With r²SCAN, we obtain for TlSe (space group R-3m) a ΔH$_f$ of -0.34 eV per atom. In experiments on TlSe (I4/mcm), the formation enthalpy is -61.3 kJ/mol (298 K).
With PBEsol, we obtain for B1 NbC a bulk modulus K of 320 GPa. Experimentally, it has a bulk modulus of 296 GPa.
With r²SCAN+rVV10, we obtain for rhombohedral Ba$_3$SbN (space group #160) a ΔH$_f$ of -1.08 eV per atom.
Calculations on tetragonal Zr$_2$KAs$_2$ (space group #139) with r²SCAN yield a volume per atom of 29.1 Å³ per atom.